| crystal | symmetry | system | method | remark | result |
|---|---|---|---|---|---|
| Ba2WO5 | Pnma | n-type carriers | r2SCAN + SOC | - | thermopower S with 1e+18 carriers/cm³ at 900 K -739 μV/K; thermopower S with 1e+19 carriers/cm³ at 900 K -541 μV/K; thermopower S with 1e+20 carriers/cm³ at 900 K -342 μV/K; thermopower S with 1e+21 carriers/cm³ at 900 K -135 μV/K |
| SrGe6N8 | Imm2 | n-type carriers | r2SCAN + SOC | - | thermopower S with 1e+18 carriers/cm³ at 900 K -719 μV/K; thermopower S with 1e+19 carriers/cm³ at 900 K -521 μV/K; thermopower S with 1e+20 carriers/cm³ at 900 K -324 μV/K; thermopower S with 1e+21 carriers/cm³ at 900 K -138 μV/K |
| Na2S4O6·2H2O | C2 | hole carriers | HSE06 + SOC | - | thermopower S with 1e+18 carriers/cm³ at 900 K 768 μV/K; thermopower S with 1e+19 carriers/cm³ at 900 K 570 μV/K; thermopower S with 1e+20 carriers/cm³ at 900 K 371 μV/K; thermopower S with 1e+21 carriers/cm³ at 900 K 171 μV/K |
| Cu2BeSnS4 | I-42m | hole carriers | HSE06 + SOC | - | thermopower S with 1e+18 carriers/cm³ at 900 K 696 μV/K; thermopower S with 1e+19 carriers/cm³ at 900 K 510 μV/K; thermopower S with 1e+20 carriers/cm³ at 900 K 317 μV/K; thermopower S with 1e+21 carriers/cm³ at 900 K 156 μV/K |
| ordered Mg0.2Cd0.8S | I-4 | n-type carriers | r2SCAN + SOC | - | thermopower S with 1e+18 carriers/cm³ at 900 K -433 μV/K; thermopower S with 1e+19 carriers/cm³ at 900 K -241 μV/K; thermopower S with 1e+20 carriers/cm³ at 900 K -90 μV/K |
| CaCl2·6H2O | P321 | n-type carriers | r2SCAN + SOC | - | thermopower S with 1e+18 carriers/cm³ at 900 K -538 μV/K; thermopower S with 1e+19 carriers/cm³ at 900 K -342 μV/K; thermopower S with 1e+20 carriers/cm³ at 900 K -159 μV/K |
| wurtzite-derived Mg2PN3 | - | n-type carriers | r2SCAN + SOC | - | thermopower S with 1e+18 carriers/cm³ at 900 K -572 μV/K; thermopower S with 1e+19 carriers/cm³ at 900 K -378 μV/K; thermopower S with 1e+20 carriers/cm³ at 900 K -217 μV/K; thermopower S with 1e+21 carriers/cm³ at 900 K -122 μV/K |
| Li4SrP2 | R-3m | n-type carriers | r2SCAN + SOC | - | thermopower S with 1e+18 carriers/cm³ at 900 K -673 μV/K; thermopower S with 1e+19 carriers/cm³ at 900 K -476 μV/K; thermopower S with 1e+20 carriers/cm³ at 900 K -282 μV/K; thermopower S with 1e+21 carriers/cm³ at 900 K -116 μV/K |
| K2U2O7 | P2_1/c | hole carriers | HSE06 + SOC | - | thermopower S with 1e+18 carriers/cm³ at 900 K 763 μV/K; thermopower S with 1e+19 carriers/cm³ at 900 K 565 μV/K; thermopower S with 1e+20 carriers/cm³ at 900 K 367 μV/K; thermopower S with 1e+21 carriers/cm³ at 900 K 171 μV/K |
| alpha-LaS2 | P21/c | electrons | r2SCAN + SOC | The undoped crystal's own electrons and holes change the coefficient by 10 μV/K or more up to 10¹⁸ per cm³ at 900 K, and the second set's often at heavier doping and lower temperature too. Those values hang on the gap, and on giving electrons and holes the same relaxation time. r2SCAN usually makes a gap too narrow. HSE06 gives these bands a gap of 1.33 eV | thermopower S with 1e+18 carriers/cm³ at 900 K -457 μV/K; thermopower S with 1e+19 carriers/cm³ at 900 K -336 μV/K; thermopower S with 1e+20 carriers/cm³ at 900 K -155 μV/K |
| Cd2SeS | P-4m2 | electrons | r2SCAN + SOC | - | thermopower S with 1e+18 carriers/cm³ at 900 K -381 μV/K; thermopower S with 1e+19 carriers/cm³ at 900 K -196 μV/K; thermopower S with 1e+20 carriers/cm³ at 900 K -70 μV/K |
| C4H6ClCuN10 | P2/c | hole carriers | r2SCAN + SOC | The undoped crystal's own electrons and holes change the coefficient by 10 μV/K or more up to 10¹⁸ per cm³ at 300 K, up to 10²⁰ at 600 K and up to 10²⁰ at 900 K, and the second set's often at heavier doping and lower temperature too. Those values hang on the gap, and on giving electrons and holes the same relaxation time. r2SCAN usually makes a gap too narrow. HSE06 gives these bands a gap of 1.34 eV; The holes are so heavy that they may hop rather than move in bands, which the calculation assumes | thermopower S with 1e+18 carriers/cm³ at 900 K 179 μV/K; thermopower S with 1e+19 carriers/cm³ at 900 K 184 μV/K; thermopower S with 1e+20 carriers/cm³ at 900 K 225 μV/K; thermopower S with 1e+21 carriers/cm³ at 900 K 165 μV/K |
| PtSnTe | Pca2_1 | hole carriers | r2SCAN + SOC | The undoped crystal's own electrons and holes change the coefficient by 10 μV/K or more up to 10¹⁹ per cm³ at 300 K, up to 10²⁰ at 600 K and up to 10²⁰ at 900 K, and the second set's often at heavier doping and lower temperature too. Those values hang on the gap, and on giving electrons and holes the same relaxation time. r2SCAN usually makes a gap too narrow. HSE06 gives these bands a gap of 0.17 eV | thermopower S with 1e+18 carriers/cm³ at 900 K 48 μV/K; thermopower S with 1e+19 carriers/cm³ at 900 K 61 μV/K; thermopower S with 1e+20 carriers/cm³ at 900 K 154 μV/K; thermopower S with 1e+21 carriers/cm³ at 900 K 126 μV/K |
| Ba2InSbSe5 | Cmc2_1 | hole carriers | r2SCAN + SOC | The undoped crystal's own electrons and holes change the coefficient by 10 μV/K or more up to 10¹⁸ per cm³ at 900 K, and the second set's often at heavier doping and lower temperature too. Those values hang on the gap, and on giving electrons and holes the same relaxation time. r2SCAN usually makes a gap too narrow. HSE06 gives these bands a gap of 1.45 eV | thermopower S with 1e+18 carriers/cm³ at 900 K 640 μV/K; thermopower S with 1e+19 carriers/cm³ at 900 K 460 μV/K; thermopower S with 1e+20 carriers/cm³ at 900 K 264 μV/K; thermopower S with 1e+21 carriers/cm³ at 900 K 78 μV/K |
| Ga2SiS | I-42d | n-type carriers | r2SCAN + SOC | - | thermopower S with 1e+18 carriers/cm³ at 900 K -703 μV/K; thermopower S with 1e+19 carriers/cm³ at 900 K -505 μV/K; thermopower S with 1e+20 carriers/cm³ at 900 K -312 μV/K; thermopower S with 1e+21 carriers/cm³ at 900 K -145 μV/K |
| Na2Pd(SeO4)2 | P-1 | hole carriers | r2SCAN + SOC | The holes are so heavy that they may hop rather than move in bands, which the calculation assumes | thermopower S with 1e+18 carriers/cm³ at 900 K 826 μV/K; thermopower S with 1e+19 carriers/cm³ at 900 K 627 μV/K; thermopower S with 1e+20 carriers/cm³ at 900 K 428 μV/K; thermopower S with 1e+21 carriers/cm³ at 900 K 227 μV/K |